First-principles data

r2SCAN with hybrid band edges predicts that a-Sc0.8Nd0.2O1.29N0.14 deposited on 4H-SiC (remark: a learned potential made the glass; 4f levels left out) has a hole injection barrier of 1.186 eV.
r2SCAN with HSE06 band edges gives a film of crystalline IrMo on a-HfSiO4, with 7 interfacial O atoms per nm² (remark: a learned potential made the glass; doubtful) a p-SBH of 3.265 eV.
r2SCAN with hybrid band edges predicts that amorphous Si0.7B0.3O1.85 on GaN (remark: a learned potential made the glass) has a hole injection barrier of 2.833 eV.
r2SCAN with HSE06 band edges gives a film of Co3Be on a-ZrO2 (remark: a learned potential made the glass; doubtful) a p-SBH of 3.72 eV.
r2SCAN+rVV10 with HSE06 band edges gives RuB2(110) (Pmmn) on a Pb2ZrTiO6(100) (I4mm) [perovskite (110)] substrate (remark: this method failed a lab check: a barrier's change between two metals on one substrate) a p-SBH of 2.39 eV.
r2SCAN with hybrid band edges gives a-La0.6P0.4O1.16N0.5 deposited on 4H-SiC (remark: a learned potential made the glass) a hole injection barrier of 0.633 eV.
r2SCAN with HSE06 band edges gives a film of crystalline W3HfN4 on a-HfO2, with 7 interfacial O atoms per nm² (remark: a learned potential made the glass; doubtful) a p-SBH of 3.015 eV.
r2SCAN with hybrid band edges predicts that amorphous Sr0.8Ca0.2O1 on 4H-SiC (remark: a learned potential made the glass) has a hole injection barrier of 1.608 eV.
r2SCAN with HSE06 band edges gives a film of crystalline MoYN2 on a-HfO2, with 7 interfacial O atoms per nm² (remark: a learned potential made the glass; doubtful) a p-SBH of 3.446 eV.
r2SCAN with HSE06 band edges gives a film of crystalline Ta3ZrN4 on a-ZrO2, with 2 interfacial O atoms per nm² (remark: a learned potential made the glass; doubtful) a p-SBH of 3.059 eV.
r2SCAN with HSE06 band edges gives a film of Pt3Sb on a-ZrO2 (remark: a learned potential made the glass; doubtful) a p-SBH of 3.152 eV.
r2SCAN with HSE06 band edges gives a film of Fe3W on a-Al2O3 (remark: a learned potential made the glass; doubtful) a p-SBH of 4.03 eV.
r2SCAN with hybrid band edges gives amorphous Sm0.9Ta0.1O1.6 on GaN (remark: a learned potential made the glass; 4f levels left out) a hole injection barrier of 0.899 eV.
r2SCAN with hybrid band edges gives a-La0.7Ta0.3O1.8 deposited on 4H-SiC (remark: a learned potential made the glass) a hole injection barrier of 2.105 eV.
r2SCAN with hybrid band edges gives a-Al0.8La0.2O1.09N0.27 deposited on 4H-SiC (remark: a learned potential made the glass) a hole injection barrier of 1.295 eV.
r2SCAN with HSE06 band edges gives a film of crystalline IrMo on a-Al2O3, with 2 interfacial O atoms per nm² (remark: a learned potential made the glass; doubtful) a p-SBH of 3.509 eV.